Simulation summary

compound  space group  system  functional  remark  result
MgLiCuSnS$_{4}$  I$\bar{4}$  +3% biaxial strain in the (001) plane, other dimensions held  DFT (PBEsol)  -  energy relative to the unstrained cell 13.06 meV/atom; mean in-plane stress, positive in tension 3.128 GPa
GaGeTe  P63mc  -  r2SCAN+D4  -  barrier to sliding 1.21 meV/Å²
CaMgPd  Pnma  -  r2SCAN+rVV10  -  magnetic moment 0.0 μB per atom
quartz-type GaPO$_{4}$  -  hydrogen interstitial  r2SCAN with HSE06 band edges  -  transition level above valence band (+1/-1) 4.45 eV; transition level below conduction band (+1/-1) 2.23 eV
C14 MgCo2  P63/mmc  double counting: fixed, bands: r2scan, kelvin: 600  r2SCAN+DMFT at 600 K with a fixed double counting  with mostly assumed scattering  paramagnet's power factor at 600 K by DMFT 0.1 μW/(cm K²); paramagnet's electronic thermal conductivity at 600 K by DMFT 22.8 W/(m K)
Hf6Zr2Fe  P-62m  -  DFT (r2SCAN)  -  field gradient Vzz (Zr) -0.85 ×10²¹ V/m²; field gradient's asymmetry (Zr) 0.06; quadrupole coupling size (Zr) 3.62 MHz; highest NQR line (Zr) 1.08 MHz; field gradient Vzz (Fe) 7.03 ×10²¹ V/m²; field gradient's asymmetry (Fe) 0.00
Fr$_{4}$HfS$_{4}$  I$\bar{4}$2m  -  r2SCAN+rVV10  -  formation energy -1.5 eV per atom
ZnHgV2O7  C2  C2 order with 33% unlike pairs  LDA+U  -  hole mass (harmonic mean over directions) 2.404 m_e
YScSi$_{2}$O$_{7}$  C2  -  DFT (r2SCAN)  -  electron density of states mass 2.1 m_e; effective density of conduction states at 300 K 7.4e+19 per cm³; distance to the next conduction band 0.36 eV; hole mass 2.8 m_e; hole density of states mass 4.1 m_e; effective density of valence states at 300 K 2.1e+20 per cm³
In$_{3}$SnS$_{6}$  P2$_{1}$/m  -  r2SCAN+rVV10  -  resistivity times mean free path along worst axis 381 ×10⁻¹⁶ Ω m²
Ag$_{2}$VI$_{3}$O$_{11}$  Pbca  on the r2SCAN+rVV10 structure  hybrid DFT (HSE06)  -  calculated band gap 2.1 eV
Pm-3m PdCu3(100) on Fm-3m CaO(100)  -  -  r2SCAN+rVV10  -  shortest distance across 2.04 Å; interface dipole 2.20 eV